HSE06 gives MnIr3 (#139) (spins up-up-down) (remark: doubtful) an energy relative to the solution from a ferromagnetic initial guess of -104.6 meV per Mn atom.